DFT results

platinum copper germanide (PtCuGe2) in Pnnm | r²SCAN+rVV10 | bulk modulus 148 GPa
ZrNiAl3 intermetallic in Pnma | r²SCAN | bulk modulus 126 GPa